Simulation summary

Formula  Symmetry  Theory  Remark  Formation energy [eV/atom]
Au2Bi3  P2_1/m  r2SCAN+rVV10  -  0.04
Zr4InAl  P-6m2  PBEsol  -  -0.33
NaCoMnCl6  C2/c  r2SCAN+U  -  -1.36
C3H9B3Cl9N3Si3  R3c  r2SCAN+rVV10  -  -0.90
C6H16CoN10O8  P-1  r2SCAN+rVV10  -  -0.51
ScCuSSe  C2/m  LDA  doubtful: it includes the strain energy of another functional's geometry  -1.29
Y3MgIn  Cmcm  r2SCAN  -  -0.33
VNiSb  P4/nmm  r2SCAN  -  -0.25
Mg2CdSe3  Cc  r2SCAN+rVV10  -  -1.21
CdIn2SiP4  I-42m  r2SCAN+rVV10  -  -0.31
Li2MgZrSeS3  Pm  vdW-DF-cx  -  -1.61
V7S8  P3121  r2SCAN  -  -1.30
Ba2SrLaSe4  P2/m  r2SCAN+rVV10  -  -2.34
Ti3Nb2Ru5  P4/mmm  PBEsol  -  -0.53
BaLaNiS3  Cmcm  r2SCAN+rVV10  -  -1.92
Ta4Nb5Pt2  C2/m  r2SCAN  -  -0.29